* B20 CoSi (P2_13): DFT (r2SCAN) volume of the unit cell (8 atoms) 84.24 Å³
* Cd5HgSe6 (P-3m1): MACE-MPA-0 (machine-learned potential) volume of the unit cell (Z = 1) 286.4 Å³, volume per atom 23.86 Å³
* Sc3Au4 (I4/mmm): DFT-PBEsol volume of the unit cell (14 atoms) 263.7 Å³, volume per atom 18.84 Å³
* CaHf4N5 (R-3m): DFT (r2SCAN) volume of the unit cell (hexagonal axes) 726.0 Å³, number of formula units Z 6, volume per atom 12.10 Å³
* WMo (Fd-3m): PET-OMAD-S (machine-learned potential) volume of the unit cell 248.5 Å³, number of atoms in the cell 16
* F8Rb2Te (Imm2): DFT (r2SCAN) volume of the unit cell (22 atoms) 371.8 Å³
* Mo3Ni (Pm-3n): DFT (r2SCAN) volume of the unit cell 114.6 Å³, number of atoms in the cell 8
* HfO6Pb2Sn (P4/mmm): MACE-MPA-0 (machine-learned potential) volume of the unit cell (Z = 1) 141.5 Å³
* GaGeRu2 (Fm-3m): revTPSS volume of the unit cell (16 atoms) 214.2 Å³
* ScPd9Te2 (P4/mmm): DFT (r2SCAN) volume of the unit cell (Z = 1) 196.8 Å³
* CsRbZnH4 (Cmcm): PET-OMat-S (machine-learned potential) volume of the unit cell (Z = 4) 511.1 Å³
* BaLaNO (R3m): TM volume of the unit cell (hexagonal axes, Z = 3) 236.9 Å³
* CsSc2TaO6 (R-3): DFT (r2SCAN) volume of the unit cell (hexagonal axes, 30 atoms) 548.7 Å³
* Ga2In3Te5 (I4/mmm): PET-MAD-S 1.6 (machine-learned potential) volume of the unit cell 566.5 Å³, number of atoms in the cell 20, volume per atom 28.33 Å³
* Cr2Cs2O5 (I2_13): r²SCAN+U volume of the unit cell 720.7 Å³, number of formula units Z 4
* P4SiTl2Zn (I-42m): DFT-PBEsol volume of the unit cell 360.7 Å³, number of atoms in the cell 16
* Al2CoTi2 (I4mm): DFT (r2SCAN) volume of the unit cell 144.5 Å³, number of formula units Z 2
* AsGa2Sb (P3m1): DFT (r2SCAN) volume of the unit cell 206.4 Å³, number of atoms in the cell 8
* Ag2AsCl5 (P1): r²SCAN+rVV10 volume of the unit cell (Z = 1) 195.0 Å³
* Fe3Al (Fm-3m): LAK volume of the unit cell (16 atoms) 206.2 Å³
* Ca2CuS3 (C2/m): MACE-MPA-0 (machine-learned potential) volume of the unit cell 254.2 Å³, number of formula units Z 2
* GeLi2S2Se2Zn (C2): PET-OMAD-S (machine-learned potential) volume of the unit cell (Z = 2) 334.2 Å³, volume per atom 20.89 Å³
* AsBr2Ca3Cl (P4/mmm): SevenNet-0 (machine-learned potential) volume of the unit cell 205.5 Å³, number of formula units Z 1
* FeMn2V2 (P4/nmm): DFT (r2SCAN) volume of the unit cell (Z = 2) 134.6 Å³, volume per atom 13.46 Å³
* Y2Os2I (P-6m2): r²SCAN+rVV10 volume of the unit cell (Z = 1) 131.6 Å³, volume per atom 26.32 Å³
* NbMnIrAl (F-43m): OFR2 volume of the unit cell 222.9 Å³, number of formula units Z 4
* Tl2GeTe4 (I222): r²SCAN+rVV10 volume of the unit cell (14 atoms) 490.7 Å³
* Cd3STe2 (P3m1): DFT-PBEsol volume of the unit cell (Z = 1) 185.5 Å³
* Na5O5Tl2 (C2/m): DFT (r2SCAN) volume of the unit cell 351.1 Å³, number of formula units Z 2
* CoHfSi (F-43m): DFT-PBEsol volume of the unit cell (12 atoms) 187.0 Å³
* Hf3S8Ti (Cmmm): DFT (LDA) volume of the unit cell 437.8 Å³, number of formula units Z 2
* Co2IrNb (P4/mmm): N12 volume of the unit cell 50.87 Å³, number of atoms in the cell 4